First-principles data

Ni3InIO8 (R-3m) was studied in the spin-polarised Bethe-Salpeter equation (on G0W0's levels from HSE06), where its energy of the lowest d-d exciton by the Bethe-Salpeter equation equals 0.80 eV.